MnFe4CoSi2 (space group Pmm2) was studied in r2SCAN meta-GGA, where its unit cell volume equals 88.96 Å³, its number of formula units Z equals 1 and its volume per atom equals 11.12 Å³.

Sn2Pd (space group Cmce, No. 64) was studied in r2SCAN meta-GGA, where its unit cell volume equals 523.7 Å³ and its number of formula units Z equals 8.

Within r2SCAN meta-GGA, CsRuIr2As3 (space group F222) is found to have a unit cell volume (Z = 8) of 1471 Å³.

AlSc3B (space group Pm-3m, No. 221) was studied in HSE06 hybrid DFT, where its unit cell volume equals 100.2 Å³ and its number of formula units Z equals 1.

Within SevenNet-l3i5 (machine-learned potential), Fe3Pt (space group R-3m, No. 166) is found to have a unit cell volume (hexagonal axes) of 159.0 Å³ and a number of formula units Z of 3.

Li4Mn4PAs3 (space group P4mm) was studied in PET-OMat-S (machine-learned potential), where its unit cell volume equals 174.9 Å³ and its number of formula units Z equals 1.

Within PET-OMat-S (machine-learned potential), NiRuSi2 (space group P2_1, No. 4) is found to have a unit cell volume of 98.04 Å³, a number of atoms in the cell of 8 and a volume per atom of 12.25 Å³.

KRbCO3 (space group P2_1/c, No. 14) was studied in HSE06 hybrid DFT, where its unit cell volume (24 atoms) equals 406.8 Å³ and its volume per atom equals 16.95 Å³.

Within r2SCAN0, OsBi7Ag8F32 (space group C2/m, No. 12) is found to have a unit cell volume (96 atoms) of 1435 Å³ and a volume per atom of 14.95 Å³.

SnRe2S6 (space group P3m1, No. 156) was studied in r2SCAN+D3(BJ), where its unit cell volume (Z = 1) equals 175.3 Å³ and its volume per atom equals 19.47 Å³.

Within r2SCAN meta-GGA, Ba2NbO3(BO3) (space group R3m) is found to have a unit cell volume (hexagonal axes, 30 atoms) of 431.7 Å³.

WSnS2Te2 (space group P-6m2, No. 187) was studied in rVV10, where its unit cell volume equals 148.6 Å³ and its number of atoms in the cell equals 6.

MgAu2SiS3Se (space group Cm, No. 8) was studied in DFT (PBEsol), where its unit cell volume (16 atoms) equals 339.7 Å³.

Ga3AlFe6Re6 (space group Fmm2, No. 42) was studied in r2SCAN meta-GGA, where its unit cell volume equals 864.5 Å³, its number of formula units Z equals 4 and its volume per atom equals 13.51 Å³.

Within r2SCAN meta-GGA, Hf5ZrTi3 (space group P63/mcm) is found to have a unit cell volume of 373.7 Å³ and a number of atoms in the cell of 18.

Cs3NbO8 (space group I-42m) was studied in HSE06 hybrid DFT, where its unit cell volume equals 470.1 Å³ and its number of formula units Z equals 2.